1. FePt₄ in R-3m: r2SCAN meta-GGA EFG tensor eigenvalue V_zz for Fe -3.39 ×10²¹ V/m², η of the EFG at Fe 0.00
2. Nb₅Ga₂Sb in I4/mcm, neutral C interstitial defect (Cᵢ), pure-element reservoirs, 32-atom supercell: MS0 (remark: doubtful: it includes the strain energy of another functional's geometry) defect formation energy 0.6 eV
3. PuRu2 in Fd-3m: r2SCAN meta-GGA N(E_F) 1.45 per eV per atom
4. SrAs₂O₄ in C2/m: r²SCAN+rVV10 shortest As–O distance 1.73 angstrom, shortest Sr–O distance 2.48 angstrom
5. CuCr₃O₈ in C2/m: r²SCAN+U C44 25.3 GPa, C55 54.0 GPa, C66 41.2 GPa, C15 13.6 GPa, C25 17.8 GPa, C35 28.1 GPa
6. MnRhCuGa in F-43m: r2SCAN meta-GGA 400–700 nm absorption cross section per volume of a sphere in water in the small-particle limit 16 μm²/μm³, 700–1350 nm absorption cross section per volume of a sphere in water in the small-particle limit 5.9 μm²/μm³
7. C6ON2S4F in Cmc21: HSE06 hybrid DFT electron band mass 0.83 m_0
8. Ca2PtGaN in P4/mmm: HSE06 hybrid DFT lowest Γ-point phonon frequency excluding acoustic modes (imaginary reported as negative) -46.01 1/cm
9. K₃CeU₂S₆ in C2/m: r²SCAN+rVV10 b-axis electron effective mass 0.29 m_0, effective electron mass in the a direction 0.29 m_0, out-of-plane (⊥ ab) electron effective mass m* 0.76 m_0
10. NaAgSb₂ in P2₁2₁2₁: strained cells' levels (r²SCAN, without spin-orbit coupling) deformation potential Ξ of the conduction band 1.0 eV
11. LiCuVO₄ in Imma: r2SCAN meta-GGA band gap pressure coefficient -63.3 meV/GPa, calculated derivative of the band gap with respect to ln V 5.79 eV, calculated direct-gap volume deformation potential a_V 5.04 eV, volume scaling exponent of the magnetic moment 0.05, bulk modulus under hydrostatic loading 91.5 GPa
12. Sc₃Ru₃As₂P in P-62m: r2SCAN meta-GGA N(E_F) 0.30 per eV per atom
13. Sr2OsH6 in Fm-3m: r2SCAN meta-GGA ΔH_f -0.7 eV per atom
14. MgGeN₂ in R-3m, (10-10) biaxial strain, ε = -2%: PET-OMat-S+D3(BJ) (machine-learned potential) strain energy per atom 10.87 meV per atom, average in-plane stress (tensile positive) -9.604 GPa
15. AgMn₂S₄ in Fd-3m: HSE06 hybrid DFT calculated band gap 0.0 eV
16. YHfAs2 in R-3m: r2SCAN meta-GGA lightness (L*) 65, color coordinate a* -1, b* (CIELAB color) -5, CIE 1976 a,b chroma 6
17. AgCu₂PS₄ in Pmn2₁, calculated at 300 K: r2SCAN meta-GGA median mean free path of heat carriers 68 nm, thermal-conductivity-weighted median phonon group velocity 2.1 km s⁻¹, median τ of heat-carrying phonons 23 ps
18. Sr₅Bi₃F in I4/mcm: r²SCAN+rVV10 cell volume per atom 34 Å³/atom
19. Pd₅Si₂ in C2/c: rSCAN density of electronic states g(E) within roughly 0.4 eV on either side of the Fermi level 0.308 states/eV per atom
20. BiMoF₆ in R-3: HSE06 hybrid DFT size of the largest magnetic moment inside any molybdenum atomic sphere 1.76 μB
21. Ag₂CdSiTeSe₃ in Cm: r2SCAN meta-GGA refractive index for light polarized along the b axis 2.747, refractive index for light polarized at θ = 49° from z and φ = 180° from x 2.765, refractive index for light polarized at θ = 41° from z and φ = 0° from x 2.833
22. YNbPd2Sn2 in Pmn21: r2SCAN meta-GGA B/G 2.17, speed of longitudinal sound waves 4.82 km s⁻¹, transverse acoustic velocity 2.58 km s⁻¹, Debye-averaged speed of sound 2.88 km s⁻¹, Debye temperature (Θ_D) 307 K, κ_L,min 0.71 W/(m K)
23. Ni₂SiO₄ in Fd-3m, uniaxial strain ∥ [111]: -1%: r²SCANh calculated band gap 3.9 eV
24. Bi₂O₂S in Pnnm, O diffusion via vacancies, ion charge: -2, path: the easiest: r²SCAN on a learned potential's paths migration energy barrier 0.50 eV